Computed values

Task: estimate the r2SCAN result for tetragonal ZnAl2S4 (zinc aluminum sulfide) (I-42m).
Answer: cell volume V 289.7 Å³ and number of formula units Z 2

Q: What does N12 give for Sn4MgS5 (R-3m)?
A: The volume of the unit cell (hexagonal axes, Z = 3) is 680.4 Å³.

Task: estimate the PBE result for monoclinic Ga7AlN8 (Cm).
Answer: volume of the unit cell 371.8 Å³ and number of formula units Z 2

Task: estimate the r2SCAN result for tetragonal Mn2Zr5N8 (I4/mmm).
Answer: unit-cell volume 365.1 Å³ and number of formula units Z 2

Q: What does r2SCAN give for hexagonal Zn3InN3 (P63/mmc)?
A: The unit cell volume is 166.9 Å³ and the number of atoms in the cell is 14.

Task: estimate the PBEsol result for orthorhombic TiRu3 (Imm2).
Answer: cell volume 109.9 Å³ and number of atoms in the cell 8

Q: What does r2SCAN give for cubic Zr4BN3 (Pm-3m)?
A: The conventional cell volume is 101.0 Å³ and the number of formula units Z is 1.

Task: estimate the HSE06 result for triclinic NaSe (disodium diselenide) (P-1).
Answer: volume of the conventional unit cell 112.9 Å³ and number of atoms in the cell 4

Task: estimate the r2SCAN result for tetragonal CoAu2Ga6 (I4/mmm).
Answer: unit cell volume 311.9 Å³, number of atoms in the cell 18 and volume per atom 17.33 Å³

Task: estimate the LDA result for trigonal Li2ReCl6 (P-31m) (remark: not the ground state).
Answer: cell volume 175.3 Å³ and number of atoms in the cell 9

Task: estimate the r2SCAN result for cubic Ti2TcCo (Fm-3m).
Answer: conventional cell volume 222.6 Å³ and number of atoms in the cell 16

Task: estimate the AM05 result for monoclinic CoNi3SiGe3 (Pm).
Answer: unit-cell volume 101.4 Å³ and number of formula units Z 1